DFT results

According to r2SCAN, Ti₄Mo₂C₃P₃ (C2/c) has a number of electrons in occupied 3p states per P atom of 3.7 and an EF-referenced center of mass of the occupied P 3p partial DOS of -3.93 eV.

At the r²SCAN+rVV10 with HSE06 band edges level, Pnma Mg₂SiO₄(010) on Ia3̄ Sc₂O₃(100) shows a VBM of the film relative to the substrate of -1.00 eV and a CBM of the film relative to the substrate of 0.09 eV.

According to r²SCAN+rVV10, Pb₂CdCl₆ (lead cadmium chloride) (Pnnm) has an occupied Cl 3p band center relative to the valence band maximum of -2.00 eV.

At the r2SCAN level, the (130) surface plane of Y₃Pt₃InSb₂ (yttrium platinum indium antimonide) (Imm2) shows a surface energy per unit area of 1.13 J/m^2.